Simulation summary

crystal, space group, theory, result
CsCdGaF6, Imma, r²SCAN, hole mass along the b-axis 1.2 m_e; hole effective mass along the a axis 8.8 m_e; c-axis hole effective mass 9.0 m_e
C₁₄H₁₆N₆O₄, P2₁, r²SCAN+rVV10, hole effective mass along the a axis 1.1 m_e
BiCdSe₂Cl, C2/m, r²SCAN+rVV10, hole mass along the b-axis 0.41 m_e; valence-band hole effective mass at an angle of 2° to a 0.58 m_e; mh* (2° from c*) 3.8 m_e
KGd2CuSe4, Cmcm, r²SCAN+rVV10, hole effective mass along the a axis 0.37 m_e; c-axis hole effective mass 1.4 m_e; hole mass along the b-axis 3.8 m_e
Cs₂NaVSe₄, P2₁/m, r²SCAN+rVV10, hole mass along the b-axis 0.55 m_e; effective mass of holes in a direction inclined at 23° to [101] 2.5 m_e; effective mass of holes in a direction inclined at 5° to [101̄] 5.2 m_e
C15H21BrO, P21, r²SCAN+rVV10, hole mass along the b-axis 14 m_e; effective mass of holes in a direction inclined at 21° to [101] 17 m_e
Ba₇B₄Se₁₃, C2/c, r²SCAN+rVV10, effective mass of holes in a direction inclined at 2° to [101] 4.9 m_e; hole mass along the b-axis 8.3 m_e; effective mass of holes in a direction inclined at 2° to [101̄] 8.8 m_e
MgCd2MnTe4, Pmm2, r²SCAN+rVV10, hole mass along the b-axis 0.68 m_e; c-axis hole effective mass 0.96 m_e; hole effective mass along the a axis 2.2 m_e